Simulation summary

Task: estimate the BEEF-vdW result for PSbSe (Immm, no. 71).
Answer: volume per atom 25.0 Å3/atom

Task: estimate the DFT (r2SCAN) result for Au5Pd6Sb (Immm, no. 71).
Answer: per-atom electron population of the occupied Pd(4d) states 9.4, occupied Pd 4d band centre relative to E_F -2.61 eV, per-atom electron population of the occupied Au(5d) states 9.7, occupied Au 5d band centre relative to E_F -4.02 eV, per-atom electron population of the occupied Sb(5s) states 1.6 and occupied Sb 5s band centre relative to E_F -10.42 eV